Calculated properties

PBE run on Nb2TaCN2 (P3m1) finished: volume of the conventional unit cell = 66.49 Å³, number of atoms in the cell = 6
r²SCAN+U run on MnTcI2Br4 (C2) finished: cell volume V (16 atoms) = 542.6 Å³
r2SCAN run on Zr4Si2CN (P-3m1) finished: unit cell volume (Z = 1) = 126.7 Å³
r²SCAN+rVV10 run on Ca6CBi2O (Fm-3m) finished: unit cell volume = 946.0 Å³, number of formula units Z = 4, volume per atom = 23.65 Å³
MACE-MPA-0 (machine-learned potential) run on CoCuSi2 (Pmn21) finished: volume of the unit cell = 99.64 Å³, number of atoms in the cell = 8
r2SCAN run on Cu2AlBS4 (I-4) finished: volume of the unit cell = 258.1 Å³, number of formula units Z = 2, volume per atom = 16.13 Å³
r2SCAN run on WMoSi3 (P4/nmm) finished: conventional cell volume = 136.0 Å³, number of atoms in the cell = 10
MS2 run on fcc copper finished: cell volume V = 45.12 Å³, number of atoms in the cell = 4